Computed values

Within r²SCAN, KSc3Te4 (No. 166) is found to have a volume of the unit cell (hexagonal axes, Z = 3) of 699.8 Å³.